First-principles data

1. FePtO4 (Cmmm): PBEsol+DMFT at 600 K with no U on the anions, paramagnetic, from the conductivity under 0.5 eV effective plasma frequency ω_p from the DMFT optical spectral weight below 0.5 eV 2.28 eV
2. Fe3Al (Fm-3m): r²SCAN+DMFT at 600 K with a fixed double counting, paramagnetic, from the conductivity under 0.5 eV effective plasma frequency ω_p from the DMFT optical spectral weight below 0.5 eV 3.26 eV